Within DFT (r2SCAN), Cu4Si [I4/m] is found to have a magnetic moment of 0.00 μB per formula unit.
LaCoSi [P4/nmm] was studied in r2SCAN+rVV10 (remark: the magnetic order is undecided), where its total spin moment equals 0.00 μB per formula unit.